Computed values

Formula, Symmetry, Method, Result
orthorhombic TiNiSi, Pnma, AM05, cell volume 153.9 Å³; number of formula units Z 4
Nb2Co21C6, Fm-3m, PBEsol, cell volume (Z = 4) 1080 Å³
Sc4AlN3, P63/mmc, r2SCAN, cell volume (Z = 2) 220.0 Å³
β-Sn3N4, P63/m, PBEsol+D3(BJ), cell volume 233.1 Å³; number of formula units Z 2; volume per atom 16.65 Å³
SrNi2Ge2, Fmmm, r2SCAN, cell volume 356.9 Å³; number of formula units Z 4; volume per atom 17.84 Å³
ZnAlGaSe4, Imma, PBEsol, cell volume 596.5 Å³; number of formula units Z 4
Li2RbPSe2S2, Fmm2, vdW-DF-C09, cell volume (32 atoms) 750.2 Å³
W3Ta, Pm-3n, MS-B86bl, cell volume 132.2 Å³; number of atoms in the cell 8; volume per atom 16.53 Å³
ZnBi2ZrO6, R3, r2SCAN, "cell volume (hexagonal axes, 30 atoms) 414.3 Å³"
MgAu3, I4/mmm, r2SCAN, cell volume (Z = 4) 276.2 Å³
Mo3Fe3C, Fd-3m, PBE, cell volume (112 atoms) 1342 Å³
Ga4PN3, P-43m, PET-OMat-S (machine-learned potential), cell volume (Z = 1) 110.6 Å³; volume per atom 13.83 Å³
AuAsF6, Fm-3m, PBEsol, cell volume 592.0 Å³; number of atoms in the cell 32
MnAu9Pt2, P4/mmm, PET-OMat-S (machine-learned potential), cell volume 207.2 Å³; number of formula units Z 1
Sr2BrCl3, P-4m2, r2SCAN, cell volume (6 atoms) 179.2 Å³
Sc6InBAl4N12, Cm, r2SCAN, cell volume (48 atoms) 594.6 Å³; volume per atom 12.39 Å³
PtPdSi, F-43m, PET-MAD-S 1.6 (machine-learned potential), cell volume 183.7 Å³; number of atoms in the cell 12
BeB12H12, R-3, r2SCAN, "cell volume (hexagonal axes, Z = 3) 666.8 Å³"
titanium diselenide, Pbcn, PBEsol, cell volume (Z = 4) 251.6 Å³; volume per atom 20.96 Å³
Hg2CdSTe2, I-4m2, optPBE-vdW, cell volume 404.3 Å³; number of atoms in the cell 12
Pb3C2Ge, P3m1, PET-OMAD-S (machine-learned potential), cell volume 132.9 Å³; number of atoms in the cell 6
LaIn2BiTe3S, Pm, r2SCAN+SOC, cell volume 277.5 Å³; number of formula units Z 1
AlGaSe2Te, R3m, rev-vdW-DF2, "cell volume (hexagonal axes, Z = 3) 359.0 Å³; volume per atom 23.94 Å³"
potassium hexafluoroniobate, Fm-3m, PBE, cell volume (32 atoms) 785.3 Å³